Calculated properties

MgC₂₀N₂F₂₈ [#2] by r²SCAN+rVV10 → unit cell volume 572.2 Å³, number of atoms in the cell 51
Hf2VMoN2 [Amm2] by DFT-PBEsol → unit cell volume (Z = 2) 156.9 Å³
Zr₄Ag [#139] by HSEsol → unit cell volume 213.7 Å³, number of atoms in the cell 10
Li₂SnGeSe₄ [#121] by AM05 → unit cell volume 367.1 Å³, number of formula units Z 2
IrAu₇ [#225] by DFT-r2SCAN → unit cell volume (Z = 4) 546.7 Å³
Mg₂NiP₂ [#119] by r²SCAN+rVV10 → unit cell volume 190.2 Å³, number of formula units Z 2
RbAu3Ga2 [Pnma] by DFT-r2SCAN → unit cell volume 533.0 Å³, number of atoms in the cell 24
Sr₂Se₅S [#1] by DFT-r2SCAN → unit cell volume 228.9 Å³, number of formula units Z 1, volume per atom 28.61 Å³
NbRhNi₄ [#216] by DFT-r2SCAN → unit cell volume 287.2 Å³, number of atoms in the cell 24
KLiZnSe₂ [#119] by r²SCAN+rVV10 → unit cell volume 226.6 Å³, number of atoms in the cell 10, volume per atom 22.66 Å³
MgZnSe2 [Pmc21] by DFT-PBEsol → unit cell volume (8 atoms) 193.9 Å³
ordered Ta₀.₂₅Nb₀.₇₅ [#225] by DFT-r2SCAN → unit cell volume (16 atoms) 288.3 Å³
Ti₃Ru₅ [#123] by PET-OMat-S (machine-learned potential) → unit cell volume 116.4 Å³, number of formula units Z 1
MgCdCuZn3O6 [P3] by SevenNet-0 (machine-learned potential) → unit cell volume 155.9 Å³, number of formula units Z 1
K₂HgSiS₄ [#121] by PET-OMat-S (machine-learned potential) → unit cell volume 465.7 Å³, number of atoms in the cell 16
HfZr₃SiC₂ [#63] by DFT-HSE06 → unit cell volume 444.3 Å³, number of formula units Z 4, volume per atom 15.87 Å³
Cd₃Mn₅O₁₂ [#1] by DFT-PBE → unit cell volume 224.2 Å³, number of atoms in the cell 20, volume per atom 11.21 Å³
YAgIn₂ [#123] by DFT-r2SCAN → unit cell volume 92.52 Å³, number of atoms in the cell 4
ordered Ca₀.₂₅Sr₀.₇₅S [#123] by DFT-PBEsol → unit cell volume 204.8 Å³, number of atoms in the cell 8, volume per atom 25.61 Å³
BaCrSO [#11] by DFT-PBEsol → unit cell volume 149.3 Å³, number of atoms in the cell 8, volume per atom 18.66 Å³
lanthanum diselenide [#12] by DFT-HSE06 → unit cell volume 354.8 Å³, number of formula units Z 4
Cs₂Tl₂Sb [#15] by r²SCAN+rVV10 → unit cell volume 840.0 Å³, number of formula units Z 4
HfNb₂Mo [#225] by DFT-r2SCAN → unit cell volume (16 atoms) 288.5 Å³
Rh₂ZnSi₂ [#127] by DFT-PBEsol → unit cell volume 134.9 Å³, number of formula units Z 2, volume per atom 13.49 Å³